Computed values

Q: What does r²SCAN give for cubic trivanadium silicide?
A: The γ_min for Γ-point modes with ω > 50 cm⁻¹ is 1.16, the mode Grüneisen parameter γ_i for the highest zone-centre optical mode is 2.05, the pressure derivative of the highest zone-centre vibrational frequency is 3.47 cm⁻¹ per GPa, the maximum zone-center phonon frequency without the nonanalytic correction is 348 cm-1, the dω/dP of the highest Raman-active mode is 2.00 cm⁻¹ per GPa and the hydrostatic bulk modulus is 205 GPa.

Task: estimate the r2SCAN+U and HSE06 result for Mn3O10Sr4 (Cmce, no. 64).
Answer: frequency of the strongest IR mode 375 cm-1, IR intensity of the most intense mode 2047 km/mol, IR intensity summed over all modes 15375 km/mol and wavenumber of the highest-lying longitudinal polar phonon 848 cm-1